Computed values

| Compound | Space group | Theory | Interband contribution to ε2 at 0.5 eV | Interband contribution to ε2 at 0.75 eV | Interband contribution to ε2 at 1 eV | Interband contribution to ε2 at 1.25 eV | Interband contribution to ε2 at 1.5 eV | Interband contribution to ε2 at 2 eV |
|---|---|---|---|---|---|---|---|---|
| orthorhombic Pd5PtSn2 | Pbam | DFT-r2SCAN | 44 | 39 | 40 | 54 | 56 | 36 |